First-principles data

Crystal & Space group & Method & Remark & Result \\
\hline
TcMo$_{16}$Zn$_{6}$LiO$_{56}$ & No. 1 & r2SCAN meta-GGA & - & cell volume (Z = 1) 1398 Å³ \\
Zn$_{4}$Sr & No. 139 & SevenNet-l3i5 (machine-learned potential) & - & cell volume (Z = 2) 202.9 Å³ \\
ordered AlTe₀.₂₅Se₀.₂₅S₀.₅ & P3m1, trigonal & PBEsol+D3(BJ)+SOC & - & cell volume (8 atoms) 184.4 Å³ \\
AlGa$_{4}$As$_{5}$ & No. 44 & PET-OMat-S (machine-learned potential) & - & cell volume 475.2 Å³; number of formula units Z 2; volume per atom 23.76 Å³ \\
Ni$_{3}$IrGeSi$_{3}$ & No. 146 & SevenNet-l3i5 (machine-learned potential) & - & cell volume (hexagonal axes, 24 atoms) 303.6 Å³ \\
AlAg$_{2}$Y$_{3}$ & No. 123 & PET-OMat-S (machine-learned potential) & - & cell volume (Z = 1) 143.7 Å³ \\
B2 ZnAg & - & GGA-PBE & - & cell volume 32.61 Å³; number of atoms in the cell 2 \\
MoNb$_{2}$HfS$_{8}$ & No. 44 & rev-vdW-DF2 & - & cell volume 466.9 Å³; number of formula units Z 2; volume per atom 19.46 Å³ \\
Zn$_{4}$PdIr$_{2}$ & No. 139 & HSE06 hybrid DFT & - & cell volume 212.7 Å³; number of formula units Z 2; volume per atom 15.19 Å³ \\
UCrLi$_{2}$S$_{4}$ & No. 10 & r2SCAN meta-GGA & - & cell volume 150.1 Å³; number of formula units Z 1 \\
Mo$_{3}$TaC$_{4}$ & No. 221 & r2SCAN meta-GGA & - & cell volume 84.57 Å³; number of atoms in the cell 8 \\
Al$_{7}$Na$_{3}$P$_{8}$ & No. 164 & r2SCAN+rVV10 & - & cell volume 348.3 Å³; number of formula units Z 1; volume per atom 19.35 Å³ \\
In4Se3S & Pm-3m & r2SCAN meta-GGA & - & cell volume 196.7 Å³; number of formula units Z 1 \\
Li$_{2}$C$_{2}$O$_{4}$ & No. 2 & r2SCAN meta-GGA & - & cell volume (Z = 1) 78.08 Å³ \\
fluorite-type BaBr$_{2}$ & - & HSE06 hybrid DFT & - & cell volume 460.7 Å³; number of atoms in the cell 12 \\
GaAl$_{5}$N$_{6}$ & No. 157 & GGA-PBEsol & - & cell volume 127.3 Å³; number of atoms in the cell 12 \\
Mo$_{3}$W$_{4}$ & No. 160 & DFT-LDA & - & cell volume (hexagonal axes, 21 atoms) 320.8 Å³ \\
BiGa & No. 194 & r2SCAN+SOC & doubtful: it relaxed to a cell whose proportions differ from the given one's by over 8% & cell volume (4 atoms) 108.8 Å³ \\
BaCaTi2O6 & P4/mmm & GGA-PBE & - & cell volume 124.2 Å³; number of atoms in the cell 10 \\
Sn$_{2}$AuPd & No. 164 & GGA-PBEsol & - & cell volume 83.77 Å³; number of formula units Z 1 \\
Mg2Cd & Fm-3m & PET-OMAD-S (machine-learned potential) & - & cell volume 298.7 Å³; number of formula units Z 4 \\
AlRuCo$_{4}$ & No. 12 & r2SCAN meta-GGA & - & cell volume 143.8 Å³; number of atoms in the cell 12; volume per atom 11.98 Å³ \\
CsHS & I4/m & GGA-PBEsol & - & cell volume (Z = 8) 584.1 Å³; volume per atom 24.34 Å³ \\
InGaAlAs3 & Cc & MACE-MPA-0 (machine-learned potential) & - & cell volume 610.6 Å³; number of formula units Z 4; volume per atom 25.44 Å³ \\